First-principles data

Crystal  Space group  Theory  Maximum p-type thermoelectric figure of merit at 600 K (κ_L scaled from 300 K)
TiGeTe4  Cmc21  derived from AMSET without the carriers' screening of phonons (r²SCAN's bands fitted to HSE06's, with spin-orbit coupling), and from the phonons' Boltzmann equation (r²SCAN+rVV10)  0.532
Rb3Ag3P2  R-3m  derived from AMSET without the carriers' screening of phonons (r²SCAN's bands fitted to HSE06's, with spin-orbit coupling), and from the phonons' Boltzmann equation (r²SCAN+rVV10)  0.76